First-principles data

cubic Sc3InN(100)/orthorhombic GeAsSe(001) Schottky contact
functional: r2SCAN+rVV10 with HSE06 band edges
remark: this method failed a lab check: a barrier's change between two metals on one substrate
electron barrier: 1.40 eV
hole barrier: 0.876 eV

barium telluride (#221)
functional: HSE06 with spin–orbit coupling
undoped conductivity over relaxation time (900 K): 0.0017 ×10¹⁸ per Ω m s

CoCrAs (#62)
functional: r²SCAN
plasma frequency: 1.81 eV
rms Fermi velocity: 2.23 ×10⁵ m/s
resistivity times mean free path: 35.5 ×10⁻¹⁶ Ω m²
lowest plasma frequency: 1.64 eV
highest plasma frequency: 2.07 eV
resistivity times mean free path along best axis: 26.2 ×10⁻¹⁶ Ω m²

SnCu2SeS2 (#36)
functional: HSE06
calculated least direct gap: 0.60 eV
calculated band gap with spin-orbit coupling: 0.60 eV

Cs3Sc3PaSe8 (R-3m)
functional: r2SCAN+rVV10
electron mass (in the ab plane): 0.71 m_e
electron mass (along c): 0.72 m_e

Ti2Ce2O5Se2 (#139)
functional: r²SCAN
magnetisation: 0.11 T
spin polarisation at Fermi level: 78 %

V2InO6 (#2), at 600 K
functional: r2SCAN+U
lattice thermal conductivity (a): 2.8 W/(m K)
lattice thermal conductivity (b): 2.3 W/(m K)
lattice thermal conductivity (c): 3.4 W/(m K)

CrRb2I2Cl2 (#64)
functional: r2SCAN+U+rVV10
electron density of states mass: 4.0 m_e
effective density of conduction states at 300 K: 2e+20 per cm³
distance to the next conduction band of its spin: 0.00 eV
distance to the conduction bottom of the other spin: 2.19 eV
hole mass: 1.6 m_e
hole density of states mass: 3.8 m_e

IrTbSi3 (#107)
functional: r²SCAN
mean Bader charge (Tb): 1.67 e
mean Bader charge (Ir): -2.67 e
mean Bader charge (Si): 0.33 e

InTi2N (#166)
functional: r²SCAN
net moment: 0.00 μB per atom

A15 V3Ge (Pm-3n)
functional: SCAN+rVV10
density of states within about 0.2 eV of the Fermi level: 1.409 states/eV per atom

Sc6SbS5 (C2/m)
functional: r²SCAN
volume: 19.0 Å³ per atom

alpha-silver metavanadate
functional: r²SCAN
highest phonon frequency: 945 cm-1
highest longitudinal phonon frequency at gamma: 944 cm-1
mean phonon frequency: 338 cm-1
Debye temperature of the mean phonon frequency: 649 K
widest phonon gap: 91 cm-1
zero point energy: 62.9 meV/atom

BaSnS2 (Pm)
functional: r2SCAN and r2SCAN+rVV10
electronic permittivity: 7.74
ionic permittivity: 10.8
refractive index: 2.78
birefringence: 0.486
reflectance below the gap: 0.222
electronic polarisability: 18.4 Å³ per formula unit

Ir3MnZr4 (#139)
functional: r²SCAN
volume: 18.1 Å³ per atom

Rb5Np2O12 (#12)
functional: r²SCAN
mean Bader charge (Rb): 0.89 e
mean Bader charge (Np): 2.88 e
mean Bader charge (O): -0.85 e